Calculated properties

Ag4PtSe3 (P-3) | r²SCAN+rVV10 | unit cell volume: 1270 Å³ | number of atoms in the cell: 64
tetragonal Ag5SbO4Se (P4/nmm) | r²SCAN | unit cell volume (22 atoms): 380.8 Å³ | volume per atom: 17.31 Å³
orthorhombic Co3Al2NiPt4 (Amm2) | r²SCAN | unit-cell volume: 265.5 Å³ | number of formula units Z: 2
rhombohedral ReSTe (R3m) | rev-vdW-DF2 | volume of the unit cell (hexagonal axes, 9 atoms): 185.9 Å³
monoclinic ZnCuNi3La (P2/m) | r²SCAN | unit cell volume (Z = 1): 88.68 Å³
monoclinic RbCO2N5 (Cc) | r²SCAN | unit-cell volume: 545.4 Å³ | number of formula units Z: 4
tetragonal CuCa2N2 (I4/mmm) | r²SCAN | cell volume V: 154.0 Å³ | number of formula units Z: 2 | volume per atom: 15.40 Å³
NbWTi2O8 (Cm) | PET-OMat-S (machine-learned potential) (remark: doubtful: it relaxed to a cell whose proportions differ from the given one's by over 8%) | unit cell volume: 308.7 Å³ | number of atoms in the cell: 24 | volume per atom: 12.86 Å³
monoclinic ZnMg2S3 (Cc) | r²SCAN | conventional cell volume (24 atoms): 517.2 Å³
tetragonal TaO5As (P4/n) | r²SCAN | unit cell volume: 173.5 Å³ | number of formula units Z: 2
Cu2HgSiSe2Te2 (Fmm2) | r²SCAN | cell volume V: 808.8 Å³ | number of atoms in the cell: 32 | volume per atom: 25.28 Å³
rock-salt ScN | DFT-LDA | conventional cell volume (8 atoms): 86.99 Å³
WSeCl4 (P-1) | r²SCAN+D3(BJ) | unit cell volume (12 atoms): 319.5 Å³
orthorhombic Sn3Pt2IrRu3Ti3 (Imm2) | GGA-PBEsol | volume of the unit cell: 373.0 Å³ | number of formula units Z: 2
BaLaAgS3 (Cmcm) | r²SCAN-L | unit-cell volume (Z = 4): 627.0 Å³ | volume per atom: 26.13 Å³
beta-GaS | rev-vdW-DF2 | volume of the conventional unit cell (8 atoms): 173.4 Å³
tetragonal GaInN2 (P-4m2) | PBEsol+D3(BJ) | cell volume: 53.19 Å³ | number of atoms in the cell: 4
tetragonal Fe2MnB2 (P4/mbm) | GGA-PBE | volume of the conventional unit cell (10 atoms): 88.30 Å³
tetragonal Zn2MgTeSe2 (I-4m2) | r²SCAN+rVV10 | cell volume (12 atoms): 306.1 Å³
orthorhombic Al3MoSc4 (Fmmm) | HSE | unit-cell volume: 610.5 Å³ | number of formula units Z: 4 | volume per atom: 19.08 Å³
tetragonal MgSrGe (P4/nmm) | r²SCAN | unit-cell volume (Z = 2): 157.0 Å³
Li2OsNbO6 (Pnn2) | r²SCAN | unit cell volume: 216.4 Å³ | number of atoms in the cell: 20
tetragonal Co2TbB2 (I4/mmm) | PET-OMat-S (machine-learned potential) (remark: not the ground state) | conventional cell volume (10 atoms): 119.7 Å³
TiTa2Nb3N6 (P3m1) | optPBE-vdW | unit-cell volume: 130.4 Å³ | number of atoms in the cell: 12
tetragonal NiCdOS (P4/nmm) | r²SCAN | unit cell volume: 122.9 Å³ | number of atoms in the cell: 8 | volume per atom: 15.36 Å³
rhombohedral MgPbO3 (R-3) | r²SCAN | cell volume (hexagonal axes): 365.7 Å³ | number of atoms in the cell: 30 | volume per atom: 12.19 Å³
KVN2 (I-42d) | r²SCAN | unit cell volume: 254.1 Å³ | number of formula units Z: 4 | volume per atom: 15.88 Å³
tetragonal Ni5GeAs (P4/mmm) | r²SCAN | unit cell volume (7 atoms): 83.44 Å³
rhombohedral SnSrS2 (R-3m) | r²SCAN | unit-cell volume (hexagonal axes): 318.2 Å³ | number of formula units Z: 3 | volume per atom: 26.52 Å³
orthorhombic Ni3S (Cmcm) | GGA-PBEsol | unit-cell volume: 179.9 Å³ | number of formula units Z: 4
tetragonal Pb2HFBr2 (P-4m2) | PET-MAD-S 1.6 (machine-learned potential) (remark: doubtful: it relaxed to a cell whose proportions differ from the given one's by over 8%) | volume of the conventional unit cell: 133.4 Å³ | number of atoms in the cell: 6
tetragonal ZrHfCSi (P4/mmm) | GGA-PBE | unit cell volume (4 atoms): 64.72 Å³